Computed values

Within r2SCAN, NaSiBO4 (I-4) is found to have a density of 2.80 g/cm³ and a cohesive energy of 5.99 eV/atom.
In experiments on ScVO4 (I41/amd), the density is 3600 kg/m³, or 3.6 g/cm³. Within r2SCAN, scheelite ScVO4 is found to have a density of 4.25 g/cm³, an energy above competing phases of 24 meV/atom and a cohesive energy of 6.46 eV/atom.